DFT results

With LDA+SOC, we obtain for ReSnS2Se2 (P-3m1) a magnetic moment of 0.07 μB/formula unit.
Calculations on TmMgGa intermetallic (P-62m) with r2SCAN (remark: 4f moments left out) yield a net moment per formula unit of 0.00 μB.
With r2SCAN, we obtain for Ni6RhPd intermetallic (P4/mmm) a magnetic moment per formula unit of 6.13 μB.
Calculations on AlAgSiSe4 (I-4) with r2SCAN+rVV10 yield a total magnetization of 0.00 μB per formula unit.
Calculations on FeCoPt2 (I4/mmm) with r2SCAN+rVV10 yield a total spin moment of 5.97 μB per formula unit.
Calculations on Fe2MnSi (iron manganese silicide) (Ama2) with r2SCAN yield a total magnetic moment per formula unit of 7.4 μB.
Calculations on CaIn5N2 (calcium indium nitride) (R-3m) with r2SCAN+rVV10 yield a net magnetic moment of 0.00 μB per formula unit.
With PBEsol, we obtain for KRbReBr6 (potassium rubidium rhenium bromide) (F-43m) (remark: not the ground state) a magnetic moment of 3.00 μB/formula unit.
Calculations on BaThB2O6 (R-3) with PBEsol yield a total magnetic moment of 0.00 μB per formula unit.
Calculations on distrontium rhodate (Sr2RhO4) (I4_1/acd) with r2SCAN yield a net moment per formula unit of 1.00 μB.
Calculations on SrRu2S5 (strontium ruthenium sulfide) (P2_1) with r2SCAN yield a total magnetic moment per formula unit of 0.00 μB.
Calculations on Hf3VO8 (hafnium vanadium oxide) (R-3m) with TASK (remark: another spin order may be lower) yield a total magnetic moment per formula unit of 1.00 μB.
With r2SCAN, we obtain for Hf2Mo3Cr intermetallic (R-3m) a total spin moment per formula unit of 0.00 μB.
With PBE, we obtain for Th3P4-type Np3As4 a total magnetic moment of 9.14 μB/formula unit.
Calculations on Mn3SnC (manganese tin carbide) (R-3m) with r2SCAN yield a total magnetic moment per formula unit of 0.00 μB.
With r2SCAN, we obtain for SnRh2In2Ni2ZnO12 (R3) a net moment per formula unit of 2.0 μB.
Calculations on Ra3Te2O9 (P6_3/mmc) with r2SCAN yield a net moment of 0.00 μB/formula unit.
Calculations on Pd2Mn2SbTe (P-4m2) with r2SCAN yield a magnetic moment of 9.10 μB/formula unit.
With LAK, we obtain for FeNi9Cu2 (P4/mmm) a total magnetic moment of 9.08 μB per formula unit.
Calculations on MnNiP (manganese nickel phosphide) (P-62m) with PBE (remark: other calculations of this phase find no net moment) yield a total magnetic moment per formula unit of 2.36 μB.
With r2SCAN, we obtain for CsPbBiF6 (cesium lead bismuth fluoride) (Ima2) a net moment of 0.00 μB/formula unit.
Calculations on CaBe4CdAs4 (calcium beryllium cadmium arsenide) (P-3m1) with HSE06 yield a net moment per formula unit of 0.00 μB.
Calculations on Tc2RuC (technetium ruthenium carbide) (P-3m1) with r2SCAN yield a net magnetic moment of 0.00 μB/formula unit.
With LDA, we obtain for MoCrPt6 intermetallic (P4/mmm) a magnetic moment of 4.04 μB/formula unit.